RbSc5Te8 [C2/m], holes in the valence band | r2SCAN+SOC (remark: The undoped crystal's own electrons and holes change the coefficient by 10 μV/K or more up to 10¹⁹ per cm³ at 600 K and up to 10¹⁹ at 900 K, and the second set's often at heavier doping and lower temperature too. Those values hang on the gap, and on giving electrons and holes the same relaxation time. r2SCAN usually makes a gap too narrow. HSE06 gives these bands a gap of 0.71 eV) | maximum power factor divided by relaxation time at 300 K with a Seebeck coefficient magnitude of at least 100 μV/K: 3.6 ×10¹⁰ W/(m K² s)
Ba3ZnTa2O9 [P-3m1], holes | r2SCAN+SOC | (PF/τ)_max (300 K): 55 ×10¹⁰ W/(m K² s) | (PF/τ)_max (600 K): 79 ×10¹⁰ W/(m K² s) | (PF/τ)_max (900 K): 81 ×10¹⁰ W/(m K² s)